Computed values

Calculations on conduction electrons in BaSn2 in P-3m1 with r²SCAN + SOC (remark: The undoped crystal's own electrons and holes change the coefficient by 10 μV/K or more up to 10²⁰ per cm³ at 300 K, up to 10²⁰ at 600 K and up to 10²⁰ at 900 K, and the second set's often at heavier doping and lower temperature too. Those values, of which some even have their sign reversed, hang on the overlap, and on giving electrons and holes the same relaxation time. r2SCAN can close a real gap. HSE06 gives these bands no gap) yield a Seebeck coefficient at 300 K (doping 1e+18 per cm³) of 56 μV/K, a Seebeck coefficient at 300 K (doping 1e+19 per cm³) of 20 μV/K, a Seebeck coefficient at 300 K (doping 1e+20 per cm³) of -116 μV/K and a Seebeck coefficient at 300 K (doping 1e+21 per cm³) of -41 μV/K.
Calculations on conduction electrons in MoS2 (moly disulfide) in P-6m2 with r²SCAN + SOC yield a Seebeck coefficient at 300 K (doping 1e+18 per cm³) of -620 μV/K, a Seebeck coefficient at 300 K (doping 1e+19 per cm³) of -422 μV/K, a Seebeck coefficient at 300 K (doping 1e+20 per cm³) of -228 μV/K and a Seebeck coefficient at 300 K (doping 1e+21 per cm³) of -81 μV/K.
Calculations on holes in CsNb(PO4)2 in C2/m with r²SCAN + SOC (remark: The holes are so heavy that they may hop rather than move in bands, which the calculation assumes) yield a Seebeck coefficient at 300 K (doping 1e+18 per cm³) of 716 μV/K, a Seebeck coefficient at 300 K (doping 1e+19 per cm³) of 518 μV/K, a Seebeck coefficient at 300 K (doping 1e+20 per cm³) of 319 μV/K and a Seebeck coefficient at 300 K (doping 1e+21 per cm³) of 121 μV/K.
Calculations on conduction electrons in HBO2 (metaboric acid) in P21/c with r²SCAN + SOC yield a Seebeck coefficient at 300 K (doping 1e+18 per cm³) of -422 μV/K, a Seebeck coefficient at 300 K (doping 1e+19 per cm³) of -229 μV/K, a Seebeck coefficient at 300 K (doping 1e+20 per cm³) of -78 μV/K and a Seebeck coefficient at 300 K (doping 1e+21 per cm³) of -32 μV/K.
Calculations on conduction electrons in C3Sc4 in I-43d with r²SCAN + SOC (remark: The undoped crystal's own electrons and holes change the coefficient by 10 μV/K or more up to 10¹⁸ per cm³ at 600 K and up to 10¹⁹ at 900 K, and the second set's often at heavier doping and lower temperature too. Those values, of which some even have their sign reversed, hang on the gap, and on giving electrons and holes the same relaxation time. r2SCAN usually makes a gap too narrow. HSE06 gives these bands a gap of 1.01 eV) yield a Seebeck coefficient at 300 K (doping 1e+18 per cm³) of -482 μV/K, a Seebeck coefficient at 300 K (doping 1e+19 per cm³) of -288 μV/K, a Seebeck coefficient at 300 K (doping 1e+20 per cm³) of -126 μV/K and a Seebeck coefficient at 300 K (doping 1e+21 per cm³) of -60 μV/K.
Calculations on holes in Cu3PSe3S in Cm with HSE06 + SOC yield a Seebeck coefficient at 300 K (doping 1e+18 per cm³) of 447 μV/K, a Seebeck coefficient at 300 K (doping 1e+19 per cm³) of 260 μV/K, a Seebeck coefficient at 300 K (doping 1e+20 per cm³) of 126 μV/K and a Seebeck coefficient at 300 K (doping 1e+21 per cm³) of 62 μV/K.
With HSE06 + SOC, we obtain for conduction electrons in Ca3N6W2 in I4/mmm a Seebeck coefficient at 300 K (doping 1e+18 per cm³) of -2 μV/K and a Seebeck coefficient at 300 K (doping 1e+19 per cm³) of -2 μV/K.
With r²SCAN + SOC, we obtain for hole carriers in Ag2CuTaTe4 in P-42m a Seebeck coefficient at 300 K (doping 1e+18 per cm³) of 436 μV/K, a Seebeck coefficient at 300 K (doping 1e+19 per cm³) of 245 μV/K, a Seebeck coefficient at 300 K (doping 1e+20 per cm³) of 107 μV/K and a Seebeck coefficient at 300 K (doping 1e+21 per cm³) of 41 μV/K.
With HSE06 + SOC, we obtain for hole carriers in PbTe (lead monotelluride) in P63/mmc a Seebeck coefficient at 300 K (doping 1e+19 per cm³) of 25 μV/K, a Seebeck coefficient at 300 K (doping 1e+20 per cm³) of 85 μV/K and a Seebeck coefficient at 300 K (doping 1e+21 per cm³) of 63 μV/K.
Calculations on conduction electrons in Ba2GaTe5Y in Cmc21 with r²SCAN + SOC (remark: The undoped crystal's own electrons and holes change the coefficient by 10 μV/K or more up to 10¹⁸ per cm³ at 600 K and up to 10¹⁹ at 900 K, and the second set's often at heavier doping and lower temperature too. Those values hang on the gap, and on giving electrons and holes the same relaxation time. r2SCAN usually makes a gap too narrow. HSE06 gives these bands a gap of 0.82 eV) yield a Seebeck coefficient at 300 K (doping 1e+18 per cm³) of -352 μV/K, a Seebeck coefficient at 300 K (doping 1e+19 per cm³) of -175 μV/K and a Seebeck coefficient at 300 K (doping 1e+20 per cm³) of -67 μV/K.
Calculations on hole carriers in Ag2MgSe4Ti in I-4 with HSE06 + SOC yield a Seebeck coefficient at 300 K (doping 1e+18 per cm³) of 600 μV/K, a Seebeck coefficient at 300 K (doping 1e+19 per cm³) of 404 μV/K, a Seebeck coefficient at 300 K (doping 1e+20 per cm³) of 223 μV/K and a Seebeck coefficient at 300 K (doping 1e+21 per cm³) of 88 μV/K.
Calculations on conduction electrons in CdSe8Zn7 in F-43m with HSE06 + SOC yield a Seebeck coefficient at 300 K (doping 1e+18 per cm³) of -239 μV/K, a Seebeck coefficient at 300 K (doping 1e+19 per cm³) of -85 μV/K and a Seebeck coefficient at 300 K (doping 1e+20 per cm³) of -22 μV/K.
With HSE06 + SOC, we obtain for conduction electrons in orthorhombic Li2NiO2 a Seebeck coefficient at 300 K (doping 1e+18 per cm³) of -637 μV/K, a Seebeck coefficient at 300 K (doping 1e+19 per cm³) of -439 μV/K, a Seebeck coefficient at 300 K (doping 1e+20 per cm³) of -246 μV/K and a Seebeck coefficient at 300 K (doping 1e+21 per cm³) of -90 μV/K.
With HSE06 + SOC, we obtain for electrons in Ba2SiSe4 in P21/m a Seebeck coefficient at 300 K (doping 1e+18 per cm³) of -542 μV/K, a Seebeck coefficient at 300 K (doping 1e+19 per cm³) of -345 μV/K, a Seebeck coefficient at 300 K (doping 1e+20 per cm³) of -158 μV/K and a Seebeck coefficient at 300 K (doping 1e+21 per cm³) of -42 μV/K.
Calculations on conduction electrons in SnB4O7 (tin(II) tetraborate) in Pmn21 with HSE06 + SOC yield a Seebeck coefficient at 300 K (doping 1e+18 per cm³) of -438 μV/K, a Seebeck coefficient at 300 K (doping 1e+19 per cm³) of -244 μV/K and a Seebeck coefficient at 300 K (doping 1e+20 per cm³) of -88 μV/K.
Calculations on hole carriers in CaOSeZn in P63mc with HSE06 + SOC yield a Seebeck coefficient at 300 K (doping 1e+18 per cm³) of 441 μV/K, a Seebeck coefficient at 300 K (doping 1e+19 per cm³) of 250 μV/K, a Seebeck coefficient at 300 K (doping 1e+20 per cm³) of 102 μV/K and a Seebeck coefficient at 300 K (doping 1e+21 per cm³) of 44 μV/K.
With r²SCAN + SOC, we obtain for hole carriers in K2ZnCr4O14·2H2O in P-1 (remark: The holes are so heavy that they may hop rather than move in bands, which the calculation assumes) a Seebeck coefficient at 300 K (doping 1e+18 per cm³) of 751 μV/K, a Seebeck coefficient at 300 K (doping 1e+19 per cm³) of 552 μV/K, a Seebeck coefficient at 300 K (doping 1e+20 per cm³) of 354 μV/K and a Seebeck coefficient at 300 K (doping 1e+21 per cm³) of 158 μV/K.
Calculations on electrons in Sr4Al6O12(SO4) in I-43m with HSE06 + SOC yield a Seebeck coefficient at 300 K (doping 1e+18 per cm³) of -405 μV/K, a Seebeck coefficient at 300 K (doping 1e+19 per cm³) of -214 μV/K and a Seebeck coefficient at 300 K (doping 1e+20 per cm³) of -69 μV/K.
With r²SCAN + SOC, we obtain for hole carriers in As2K2Si in Ibam a Seebeck coefficient at 300 K (doping 1e+18 per cm³) of 558 μV/K, a Seebeck coefficient at 300 K (doping 1e+19 per cm³) of 362 μV/K, a Seebeck coefficient at 300 K (doping 1e+20 per cm³) of 182 μV/K and a Seebeck coefficient at 300 K (doping 1e+21 per cm³) of 60 μV/K.
With HSE06 + SOC, we obtain for hole carriers in Al2Ge2O8Sr in P-3 (remark: The holes are so heavy that they may hop rather than move in bands, which the calculation assumes) a Seebeck coefficient at 300 K (doping 1e+18 per cm³) of 764 μV/K, a Seebeck coefficient at 300 K (doping 1e+19 per cm³) of 565 μV/K, a Seebeck coefficient at 300 K (doping 1e+20 per cm³) of 367 μV/K and a Seebeck coefficient at 300 K (doping 1e+21 per cm³) of 165 μV/K.
Calculations on conduction electrons in Na2O2 (disodium peroxide) in P-62m with HSE06 + SOC yield a Seebeck coefficient at 300 K (doping 1e+18 per cm³) of -461 μV/K, a Seebeck coefficient at 300 K (doping 1e+19 per cm³) of -267 μV/K, a Seebeck coefficient at 300 K (doping 1e+20 per cm³) of -102 μV/K and a Seebeck coefficient at 300 K (doping 1e+21 per cm³) of -27 μV/K.
With r²SCAN + SOC, we obtain for electrons in MgCd2O3 in Cc a Seebeck coefficient at 300 K (doping 1e+18 per cm³) of -298 μV/K, a Seebeck coefficient at 300 K (doping 1e+19 per cm³) of -125 μV/K and a Seebeck coefficient at 300 K (doping 1e+20 per cm³) of -35 μV/K.
Calculations on conduction electrons in As4CdIn2Si in I-42m with HSE06 + SOC yield a Seebeck coefficient at 300 K (doping 1e+18 per cm³) of -154 μV/K and a Seebeck coefficient at 300 K (doping 1e+19 per cm³) of -47 μV/K.
With HSE06 + SOC, we obtain for electrons in AgNO3 in Pbca a Seebeck coefficient at 300 K (doping 1e+18 per cm³) of -534 μV/K, a Seebeck coefficient at 300 K (doping 1e+19 per cm³) of -338 μV/K, a Seebeck coefficient at 300 K (doping 1e+20 per cm³) of -157 μV/K and a Seebeck coefficient at 300 K (doping 1e+21 per cm³) of -49 μV/K.
With r²SCAN + SOC, we obtain for hole carriers in O3PtZn in R-3 a Seebeck coefficient at 300 K (doping 1e+18 per cm³) of 734 μV/K, a Seebeck coefficient at 300 K (doping 1e+19 per cm³) of 536 μV/K, a Seebeck coefficient at 300 K (doping 1e+20 per cm³) of 339 μV/K and a Seebeck coefficient at 300 K (doping 1e+21 per cm³) of 156 μV/K.
Calculations on hole carriers in Al2O7Si2 in C2/c with HSE06 + SOC yield a Seebeck coefficient at 300 K (doping 1e+18 per cm³) of 693 μV/K, a Seebeck coefficient at 300 K (doping 1e+19 per cm³) of 495 μV/K, a Seebeck coefficient at 300 K (doping 1e+20 per cm³) of 300 μV/K and a Seebeck coefficient at 300 K (doping 1e+21 per cm³) of 129 μV/K.
Calculations on conduction electrons in Ag2Cu2S4Ti in I-42m with r²SCAN + SOC yield a Seebeck coefficient at 300 K (doping 1e+18 per cm³) of -660 μV/K, a Seebeck coefficient at 300 K (doping 1e+19 per cm³) of -462 μV/K, a Seebeck coefficient at 300 K (doping 1e+20 per cm³) of -268 μV/K and a Seebeck coefficient at 300 K (doping 1e+21 per cm³) of -107 μV/K.
With r²SCAN + SOC, we obtain for hole carriers in BiO6PtSb in P-31c a Seebeck coefficient at 300 K (doping 1e+18 per cm³) of 675 μV/K, a Seebeck coefficient at 300 K (doping 1e+19 per cm³) of 477 μV/K, a Seebeck coefficient at 300 K (doping 1e+20 per cm³) of 282 μV/K and a Seebeck coefficient at 300 K (doping 1e+21 per cm³) of 99 μV/K.
With HSE06 + SOC, we obtain for hole carriers in Al3B4LaO12 in R32 a Seebeck coefficient at 300 K (doping 1e+18 per cm³) of 554 μV/K, a Seebeck coefficient at 300 K (doping 1e+19 per cm³) of 357 μV/K, a Seebeck coefficient at 300 K (doping 1e+20 per cm³) of 175 μV/K and a Seebeck coefficient at 300 K (doping 1e+21 per cm³) of 65 μV/K.
Calculations on conduction electrons in HfSiTe (hafnium silicon telluride) in P4/nmm with r²SCAN + SOC (remark: The undoped crystal's own electrons and holes change the coefficient by 10 μV/K or more up to 10²¹ per cm³ at 300 K, up to 10²¹ at 600 K and up to 10²¹ at 900 K, and the second set's often at heavier doping and lower temperature too. Those values hang on the overlap, and on giving electrons and holes the same relaxation time. r2SCAN can close a real gap. HSE06 gives these bands no gap) yield a Seebeck coefficient at 300 K (doping 1e+18 per cm³) of -2 μV/K, a Seebeck coefficient at 300 K (doping 1e+19 per cm³) of -2 μV/K and a Seebeck coefficient at 300 K (doping 1e+21 per cm³) of 0 μV/K.
With HSE06 + SOC, we obtain for hole carriers in CuLaMgP2 in P3m1 a Seebeck coefficient at 300 K (doping 1e+18 per cm³) of 469 μV/K, a Seebeck coefficient at 300 K (doping 1e+19 per cm³) of 276 μV/K, a Seebeck coefficient at 300 K (doping 1e+20 per cm³) of 112 μV/K and a Seebeck coefficient at 300 K (doping 1e+21 per cm³) of 44 μV/K.
Calculations on conduction electrons in FeH8Mg2Sr in P-3m1 with r²SCAN + SOC yield a Seebeck coefficient at 300 K (doping 1e+18 per cm³) of -563 μV/K, a Seebeck coefficient at 300 K (doping 1e+19 per cm³) of -365 μV/K, a Seebeck coefficient at 300 K (doping 1e+20 per cm³) of -179 μV/K and a Seebeck coefficient at 300 K (doping 1e+21 per cm³) of -52 μV/K.